Calculated properties

formula  space group  method  result
KAu  Pm-3m  r²SCAN+rVV10  volume of the conventional unit cell (2 atoms) 57.80 Å³
RbLiWO4  P63, no. 173  PET-OMat-S (machine-learned potential)  volume of the conventional unit cell (14 atoms) 273.2 Å³; volume per atom 19.51 Å³
ScZn2SbS6  R3  MACE-MPA-0 (machine-learned potential)  cell volume (hexagonal axes, 30 atoms) 608.8 Å³
ordered Cd0.5Mg0.5O  P4/mmm, no. 123  PBEsol  cell volume V (4 atoms) 46.36 Å³